Computed values

Ca2O2Cl3 (#12), -3% uniaxial strain along [100] by r²SCAN -> lowest q = 0 optical phonon frequency ν_opt (minus sign if imaginary) 100.5 cm⁻¹
Ti2MoZn (#123) by r²SCAN -> colour parameter L* 77, a* coordinate in CIELAB color space 1, b* (CIELAB color) -5, C*ab 5
Ti2V3Fe (#166) by DFT-LDA (remark: doubtful: it includes the strain energy of another functional's geometry) -> enthalpy of formation -0.18 eV atom⁻¹
SrLa5Al5MoO18 (P4mm) by r²SCAN -> ρ 6.42 g/cm3, E_hull (compound itself excluded from the hull) 28 meV atom⁻¹, cohesion energy 6.63 eV atom⁻¹, DOS at the Fermi level 0.03 per eV per atom